crystal; symmetry; theory; result
Zn₃CdTeSSe₂; Amm2; vdW-DF3-opt1; "unit cell volume 392.3 Å³; number of formula units Z 2"
Li3H2At; I4/mmm; r²SCAN+D3(BJ); unit cell volume (12 atoms) 177.5 Å³